At the r2SCAN+rVV10 level, Nb3TeCl7 (P-3m1) shows a bulk over shear modulus of 1.77, a longitudinal sound speed of 3.58 km/s, a transverse sound speed of 2.03 km/s, a mean sound speed of 2.26 km/s, a Debye temperature of 235 K and a minimum lattice thermal conductivity of 0.52 W/(m K).
According to r2SCAN+rVV10, C5H7ClN2NiO4 (Pna21) has a bulk over shear modulus of 2.01, a longitudinal sound speed of 4.77 km/s, a transverse sound speed of 2.61 km/s, a mean sound speed of 2.91 km/s, a Debye temperature of 396 K and a minimum lattice thermal conductivity of 1.2 W/(m K).
At the r2SCAN+rVV10 level, Th(SO$_4$)(TeO$_3$) (P2$_1$/c) shows a bulk over shear modulus of 1.68, a longitudinal sound speed of 4.09 km/s, a transverse sound speed of 2.35 km/s, a mean sound speed of 2.61 km/s, a Debye temperature of 325 K and a minimum lattice thermal conductivity of 0.86 W/(m K).
At the r2SCAN level, Ti$_3$NbSb (P$\bar{1}$) (remark: metallic, and in good metals electrons carry most of the heat) shows a bulk over shear modulus of 2.36, a longitudinal sound speed of 5.42 km/s, a transverse sound speed of 2.82 km/s, a mean sound speed of 3.16 km/s, a Debye temperature of 359 K and a minimum lattice thermal conductivity of 0.90 W/(m K).
According to r2SCAN+rVV10, La$_4$BiSe$_3$ (I4/mmm) (remark: metallic, and in good metals electrons carry most of the heat) has a bulk over shear modulus of 1.97, a longitudinal sound speed of 4.08 km/s, a transverse sound speed of 2.25 km/s, a mean sound speed of 2.50 km/s, a Debye temperature of 239 K and a minimum lattice thermal conductivity of 0.49 W/(m K).
At the r2SCAN level, CrRh$_5$Pt$_2$ (I4/mmm) (remark: metallic, and in good metals electrons carry most of the heat) shows a bulk over shear modulus of 1.82, a longitudinal sound speed of 5.56 km/s, a transverse sound speed of 3.13 km/s, a mean sound speed of 3.48 km/s, a Debye temperature of 430 K and a minimum lattice thermal conductivity of 1.1 W/(m K).
According to r2SCAN, Y3Mn2Co7 (R-3m) (remark: metallic, and in good metals electrons carry most of the heat) has a bulk over shear modulus of 3.25, a longitudinal sound speed of 4.81 km/s, a transverse sound speed of 2.25 km/s, a mean sound speed of 2.53 km/s, a Debye temperature of 304 K and a minimum lattice thermal conductivity of 0.84 W/(m K).
According to r2SCAN, lithium hydrogen selenite (P2$_1$2$_1$2$_1$) has a bulk over shear modulus of 1.78, a longitudinal sound speed of 3.70 km/s, a transverse sound speed of 2.10 km/s, a mean sound speed of 2.33 km/s, a Debye temperature of 300 K and a minimum lattice thermal conductivity of 0.82 W/(m K).
According to r2SCAN, Na$_6$U$_2$Mo$_4$O$_{21}$ (P$\bar{1}$) has a bulk over shear modulus of 2.01, a longitudinal sound speed of 3.84 km/s, a transverse sound speed of 2.10 km/s, a mean sound speed of 2.34 km/s, a Debye temperature of 288 K and a minimum lattice thermal conductivity of 0.77 W/(m K).
According to r2SCAN+rVV10, C$_4$H$_6$N$_4$O (P2$_1$/c) has a bulk over shear modulus of 2.37, a longitudinal sound speed of 4.70 km/s, a transverse sound speed of 2.44 km/s, a mean sound speed of 2.74 km/s, a Debye temperature of 388 K and a minimum lattice thermal conductivity of 1.2 W/(m K).
According to r2SCAN, Rh2In5 (C2/m) (remark: metallic, and in good metals electrons carry most of the heat) has a bulk over shear modulus of 2.83, a longitudinal sound speed of 3.91 km/s, a transverse sound speed of 1.92 km/s, a mean sound speed of 2.15 km/s, a Debye temperature of 235 K and a minimum lattice thermal conductivity of 0.58 W/(m K).
At the r2SCAN level, Ta$_3$Si$_2$ (P4/mbm) (remark: metallic, and in good metals electrons carry most of the heat) shows a bulk over shear modulus of 1.73, a longitudinal sound speed of 5.59 km/s, a transverse sound speed of 3.19 km/s, a mean sound speed of 3.55 km/s, a Debye temperature of 423 K and a minimum lattice thermal conductivity of 1.1 W/(m K).
According to r2SCAN, YSc$_4$Hf (Amm2) (remark: metallic, and in good metals electrons carry most of the heat) has a bulk over shear modulus of 1.74, a longitudinal sound speed of 4.61 km/s, a transverse sound speed of 2.63 km/s, a mean sound speed of 2.93 km/s, a Debye temperature of 296 K and a minimum lattice thermal conductivity of 0.63 W/(m K).
According to r2SCAN, Sc$_5$Co$_4$Au (P4/mmm) (remark: metallic, and in good metals electrons carry most of the heat) has a bulk over shear modulus of 1.74, a longitudinal sound speed of 5.22 km/s, a transverse sound speed of 2.98 km/s, a mean sound speed of 3.31 km/s, a Debye temperature of 388 K and a minimum lattice thermal conductivity of 0.97 W/(m K).
According to r2SCAN, Sr$_2$CaRhO$_6$ (P2$_1$/c) has a bulk over shear modulus of 2.20, a longitudinal sound speed of 6.24 km/s, a transverse sound speed of 3.32 km/s, a mean sound speed of 3.71 km/s, a Debye temperature of 462 K and a minimum lattice thermal conductivity of 1.3 W/(m K).
At the r2SCAN level, TiVSnC (P$\bar{3}$m1) (remark: metallic, and in good metals electrons carry most of the heat) shows a bulk over shear modulus of 1.62, a longitudinal sound speed of 6.36 km/s, a transverse sound speed of 3.70 km/s, a mean sound speed of 4.10 km/s, a Debye temperature of 505 K and a minimum lattice thermal conductivity of 1.3 W/(m K).